Crystal, Symmetry, Functional, Result
hexagonal BaNi9As5 (barium nickel arsenide), P6_3/mmc, r2SCAN, number of electrons in occupied 5p states per Ba atom 6.0; DOS-weighted average of E − EF over occupied Ba 5p states -13.47 eV; number of electrons in occupied 3d states per Ni atom 8.9; DOS-weighted average of E − EF over occupied Ni 3d states -2.07 eV; number of electrons in occupied 4s states per As atom 1.7; DOS-weighted average of E − EF over occupied As 4s states -12.28 eV
orthorhombic Sc-Pt-Cu-Zn compound Sc2Pt2CuZn, Ibam, r2SCAN, number of electrons in occupied 3d states per Zn atom 10; DOS-weighted average of E − EF over occupied Zn 3d states -7.66 eV
tetragonal PdAlCrO6 (palladium aluminum chromium oxide), P4_2nm, r2SCAN, number of electrons in occupied 4d states per Pd atom 7.8; mean energy of the filled palladium 4d states measured from the valence band edge -4.14 eV; number of electrons in occupied 3p states per Al atom 0.6; mean energy of the filled aluminum 3p states measured from the valence band edge -4.71 eV; number of electrons in occupied 3d states per Cr atom 3.9; mean energy of the filled chromium 3d states measured from the valence band edge -3.55 eV
TiGeO4, I-4m2, r2SCAN, number of electrons in occupied 2p states per O atom 4.9; mean energy of the filled oxygen 2p states measured from the valence band edge -2.52 eV
MgAg4Sb2, R-3m, r2SCAN, number of electrons in occupied 4d states per Ag atom 9.9; DOS-weighted average of E − EF over occupied Ag 4d states -4.99 eV; number of electrons in occupied 5s states per Sb atom 1.8; DOS-weighted average of E − EF over occupied Sb 5s states -9.47 eV; number of electrons in occupied 5p states per Sb atom 4.2; DOS-weighted average of E − EF over occupied Sb 5p states -2.98 eV
SrCo2Si, P63/mmc, r2SCAN, number of electrons in occupied 3d states per Co atom 7.9; DOS-weighted average of E − EF over occupied Co 3d states -2.55 eV; number of electrons in occupied 3p states per Si atom 3.6; DOS-weighted average of E − EF over occupied Si 3p states -3.30 eV
PaU4O10, I4/m, r2SCAN+U, number of electrons in occupied 5f states per U atom 2.8; DOS-weighted average of E − EF over occupied U 5f states -1.95 eV; number of electrons in occupied 2p states per O atom 4.7; DOS-weighted average of E − EF over occupied O 2p states -5.45 eV
CuAu6In, Amm2, r2SCAN, number of electrons in occupied 3d states per Cu atom 9.8; DOS-weighted average of E − EF over occupied Cu 3d states -2.47 eV; number of electrons in occupied 5d states per Au atom 9.7; DOS-weighted average of E − EF over occupied Au 5d states -4.62 eV; number of electrons in occupied 5s states per In atom 1.3; DOS-weighted average of E − EF over occupied In 5s states -6.42 eV
monoclinic PdY6Se2S3, C2/m, r2SCAN, number of electrons in occupied 4d states per Y atom 2.1; number of electrons in occupied 4d states per Pd atom 9.3; DOS-weighted average of E − EF over occupied Pd 4d states -3.65 eV; number of electrons in occupied 4p states per Se atom 4.6; DOS-weighted average of E − EF over occupied Se 4p states -4.95 eV; number of electrons in occupied 3p states per S atom 4.6
hexagonal U-Co-Al compound U2Co3Al, P6_3/mmc, r2SCAN, number of electrons in occupied 6d states per U atom 3.2; DOS-weighted average of E − EF over occupied U 6d states -2.84 eV; number of electrons in occupied 5f states per U atom 2.9; DOS-weighted average of E − EF over occupied U 5f states -1.12 eV; number of electrons in occupied 3d states per Co atom 7.8; DOS-weighted average of E − EF over occupied Co 3d states -1.94 eV
hexagonal Zn4Rh2GeSi, P-6m2, r2SCAN, number of electrons in occupied 4d states per Rh atom 8.6; DOS-weighted average of E − EF over occupied Rh 4d states -3.29 eV; number of electrons in occupied 3d states per Zn atom 10; DOS-weighted average of E − EF over occupied Zn 3d states -7.55 eV; number of electrons in occupied 4s states per Ge atom 1.5; DOS-weighted average of E − EF over occupied Ge 4s states -9.45 eV
tetragonal Ca-La-Ag compound Ca2LaAg2, P4/mbm, r2SCAN, number of electrons in occupied 5d states per La atom 2.7; DOS-weighted average of E − EF over occupied La 5d states -1.11 eV; number of electrons in occupied 4f states per La atom 0.1; DOS-weighted average of E − EF over occupied La 4f states -1.64 eV; number of electrons in occupied 4d states per Ag atom 9.8; DOS-weighted average of E − EF over occupied Ag 4d states -5.05 eV